Computed values

| compound | space group | method | result |
|---|---|---|---|
| C16H14IN3S2 | P1 | rVV10 | volume of the unit cell (36 atoms) 400.6 Å³; volume per atom 11.13 Å³ |
| BiRuO3 (bismuth ruthenium oxide) | R3c | DFT (PBEsol) | cell volume (hexagonal axes) 353.6 Å³; number of formula units Z 6; volume per atom 11.79 Å³ |